Computed values

* ZrTiSbP (P63mc): PBEsol + spin-orbit coupling plasma frequency 2.1 eV, Fermi-surface rms of the electron group velocity 0.34 ×10⁶ m/s, logarithmic average phonon frequency ω_log 21 meV, Allen–Dynes root-mean-square phonon frequency ω_2 27 meV, electron-phonon coupling constant λ times mean square phonon energy 97 meV², phonon energy at 50% of the integrated e-ph coupling strength λ 26 meV
* ZrCuAuAl (No. 186): DFT-r2SCAN reflectance at a wavelength of 450 nm 52 %, reflectance at a wavelength of 550 nm 51 %, reflectance at a wavelength of 633 nm 47 %, reflectance at a wavelength of 650 nm 47 %
* MgSO4 (No. 62): DFT-r2SCAN mean Bader effective charge Q_B of Mg 1.79 e, mean Bader effective charge Q_B of S 4.13 e, mean Bader effective charge Q_B of O -1.48 e
* Ba2V3O9 (No. 4), (100)-oriented surface, terminated by O (out of 3 O), with 2 O (out of 3 O) and V beneath, from the bulk band edges: DFT-HSE06 surface ionisation energy 8.03 eV